{"compound": "stannite-type CZTSe", "system": "Sn_Zn, optimal growth conditions for forming the defect", "method": "r2SCAN with HSE06 band edges", "remark": "further charges may be stable", "ΔH_f (E_F = E_VBM + E_g/2) [eV]": 0.85}
{"compound": "(0 2 1)-oriented thionyl fluoride surface", "space_group": "Pmn21", "method": "r2SCAN+rVV10", "surface energy per unit area [J m-2]": 0.17}
{"compound": "Fm-3m MgO(100) on Fm-3m TaN(100), which rearranged", "method": "r2SCAN+rVV10", "remark": "this method missed its lab check", "out-of-plane static dielectric constant of the film": 9.86}
{"compound": "Ir4La2Sb3As", "space_group": "P-4m2", "system": "121Sb Mössbauer spectrum", "method": "r2SCAN", "site-averaged isomer shift δ_IS (rel. to InSb) [mm/s]": 2.44}
{"compound": "CrCsP2Se3S4", "space_group": "C2", "method": "r2SCAN+rVV10", "hole effective mass along [101] [m_e]": 0.74, "m*_h (15° off [10−1]) [m_e]": 9.5}
{"compound": "Mo5SiP4", "space_group": "P-6m2", "method": "r2SCAN", "calculated band gap [eV]": 0.00}
{"compound": "Zn4RuY2", "space_group": "P4/nmm", "method": "r2SCAN", "number of electrons in occupied 4d states per Y atom": 2.6, "mean energy of the filled yttrium 4d states measured from the Fermi level [eV]": -2.09, "number of electrons in occupied 4d states per Ru atom": 7.8, "mean energy of the filled ruthenium 4d states measured from the Fermi level [eV]": -1.84, "number of electrons in occupied 3d states per Zn atom": 9.9, "mean energy of the filled zinc 3d states measured from the Fermi level [eV]": -7.34}
{"compound": "NaGeCl3", "space_group": "R3c", "method": "PBEsol", "V/N [Å^3/atom]": 27.2}